barium magnesium cadmium arsenide Ba₃MgCd₅As₆ in I-4m2, no. 119, carriers: both; DFT-HSE06; electron mass in HSE06, in the lightest direction 0.21 mₑ; electron mass in HSE06, in the heaviest direction 8.96 mₑ; assured density-of-states mass of the electrons in HSE06 0.48 mₑ; complexity factor of the electrons in HSE06 1.9; assured complexity factor of the electrons in HSE06 1.9; least vertical distance from the electrons' band to the next, near its edge, in HSE06 0.07 eV